Q: What does r²SCAN+U give for Mn₇Sn(PO₄)₁₂ (P1, triclinic)?
A: The magnetisation is 0.16 T and the spin polarisation at Fermi level is 100 %.

Task: estimate the r²SCAN result for SnGeSi2 (R32).
Answer: energy of formation 0.06 eV/atom

Task: estimate the HSE result for Li₄Tb₃DyTe₈ (R-3m, rhombohedral) (remark: 4f levels left out).
Answer: calculated band gap with spin-orbit coupling 1.21 eV

Q: What does r²SCAN give for CrVS₃ (R-3, rhombohedral)?
A: The electron density of states mass is 4.0 m_e, the effective density of conduction states at 300 K is 2e+20 per cm³, the distance to the next conduction band of its spin is 0.15 eV, the hole mass is 2.0 m_e, the hole density of states mass is 5.1 m_e and the effective density of valence states at 300 K is 2.9e+20 per cm³.

Q: What does r²SCAN with spin–orbit coupling give for NaNbN₂ (R-3m, rhombohedral)?
A: The undoped Seebeck coefficient (a, 600 K) is 408 μV/K, the undoped Seebeck coefficient (a, 900 K) is 211 μV/K and the undoped Seebeck coefficient (c, 900 K) is -398 μV/K.

Q: What does r²SCAN give for Ca₅Mg (Cmmm, orthorhombic)?
A: The daylight through a 10 nm film is 62 %, the width of hyperbolic range is 0.00 eV and the mean interband ε2 from 800 to 2500 nm is 22.

Q: What does r²SCAN give for AgCuIn₂Sn₂S₈ (Imm2, orthorhombic)?
A: The electron Frohlich coupling is 0.426, the electron polaron binding is 14 meV, the electron polaron mass is 0.19 m_e and the mean longitudinal polar phonon is 33 meV.

Q: What does r²SCAN with HSE06 band edges give for Y deposited on AlGaAs₂(110) (remark: this method failed a lab check: a barrier's change between two contacts on one III–V crystal; this method failed a lab check: a barrier's change between two nitrides or other such compounds on Si or Ge)?
A: The hole barrier is 1.23 eV.

Task: estimate the r²SCAN with HSE06 band edges result for Biᵢ in Bi₆ZnO₇(PO₄)₂ (C2, monoclinic) (growth conditions giving the lowest defect formation energy) (remark: further charges may be stable).
Answer: formation energy with Fermi level in mid gap 1.67 eV

Task: estimate the r²SCAN+U result for LiPbMnCl6 (P-31c).
Answer: net moment 0.44 μB/atom

Task: estimate the r²SCAN result for Ba₂BiAlO₆ (R-3m, rhombohedral).
Answer: mean Bader charge (Ba) 1.61 e, mean Bader charge (Bi) 2.54 e, mean Bader charge (Al) 2.58 e and mean Bader charge (O) -1.39 e

Q: What does LDA give for Mg₂Sc₂Cu (I4/mmm, tetragonal)?
A: The bulk modulus is 61 GPa.

Q: What does GGA-PBEsol give for Ge₇C (Cm, monoclinic)?
A: The energy of formation is 0.33 eV/atom.

Task: estimate the r²SCAN+rVV10 result for Co2Zn3Sb4 (C2/m).
Answer: density 7.67 g/cm³, energy above competing phases 123 meV/atom, cohesive energy 2.91 eV/atom and states at Fermi level 0.14 per eV per atom

Task: estimate the HSE06 with spin–orbit coupling result for conduction electrons in black phosphorus.
Answer: Seebeck coefficient at 300 K (doping 1e+18 per cm³) -340 μV/K, Seebeck coefficient at 300 K (doping 1e+19 per cm³) -164 μV/K, Seebeck coefficient at 300 K (doping 1e+20 per cm³) -94 μV/K and Seebeck coefficient at 300 K (doping 1e+21 per cm³) -41 μV/K

Q: What does r²SCAN give for La₂Ir₂Pt₂P₃ (I-4m2, tetragonal)?
A: The states at Fermi level with spin-orbit coupling is 0.42 per eV per atom and the cohesive energy with spin-orbit coupling is 5.78 eV/atom.

Q: What does r²SCAN give for MgCdHg₂Se₄ (P4mm, tetragonal)?
A: The density of states within about 0.2 eV of the Fermi level is 0.357 states/eV per atom.

Task: estimate the HSE result for EuMgZnAs₂ (P3m1, trigonal).
Answer: calculated least direct gap 0.96 eV

Task: estimate the r²SCAN with spin–orbit coupling result for electrons in C5H5N2NaO4 (P-1) (remark: The electrons are so heavy that they may hop rather than move in bands, which the calculation assumes).
Answer: Seebeck coefficient at 900 K (doping 1e+18 per cm³) -795 μV/K, Seebeck coefficient at 900 K (doping 1e+19 per cm³) -597 μV/K, Seebeck coefficient at 900 K (doping 1e+20 per cm³) -398 μV/K and Seebeck coefficient at 900 K (doping 1e+21 per cm³) -194 μV/K

Q: What does r²SCAN give for MgCd3Zn2S6 (P3m1)?
A: The calculated smallest direct gap is 1.903 eV.

Q: What does r²SCAN give for TbWB₄ (Pbam, orthorhombic)?
A: The highest phonon frequency is 877 cm-1, the mean phonon frequency is 464 cm-1, the Debye temperature of the mean phonon frequency is 890 K, the widest phonon gap is 104 cm-1, the zero point energy is 86.2 meV/atom and the isochoric specific heat at 298 K is 0.255 J/(g K).

Q: What does r²SCAN+rVV10 give for Sb₃As (R-3m, rhombohedral)?
A: The width of hyperbolic range is 0.00 eV and the mean interband ε2 from 800 to 2500 nm is 61.

Q: What does r²SCAN give for ThNiAs (I4₁md, tetragonal)?
A: The interband ε2 (3 eV) is 12 and the interband ε2 (5 eV) is 8.6.

Task: estimate the vdW-DF3-opt2 result for a thin (110)-oriented layer of Au₂Al (film thickness ~8 Å).
Answer: density of states within about 0.2 eV of the Fermi level 0.345 states/eV per atom